First-principles data

| Compound | Space group | Theory | Drude plasma energy ħΩ_p [eV] | rms electron group velocity at E_F [×10⁵ m/s] | Product of resistivity and mean free path [×10⁻¹⁶ Ω m²] | Minimum unscreened plasma frequency [eV] | Maximum plasma energy ħω_p [eV] | Figure of merit ρλ along the optimal transport axis [×10⁻¹⁶ Ω m²] |
|---|---|---|---|---|---|---|---|---|
| InCuPdLa | #160 | r2SCAN | 4.79 | 4.84 | 12.4 | 2.95 | 5.49 | 10.3 |
| Sn₂AgPd | #164 | r2SCAN | 6.89 | 10.6 | 11.3 | 5.64 | 7.43 | 10.0 |